Calculated properties

potassium tantalum niobium oxide (K2TaNbO6) (Imm2, No. 44), -1% (010) biaxial strain | N12 | static refractive index n(0) averaged over directions: 2.412; vs observed: KTa0.5Nb0.5O3 (alloy): refractive index = 2.275 (film, at 488 nm)